First-principles data

In3GaAlAs5 [Cm]; DFT-PBEsol; bulk elastic modulus: 61 GPa
Ti4NbN4 [I4/m]; DFT-PBEsol; bulk elastic modulus: 266 GPa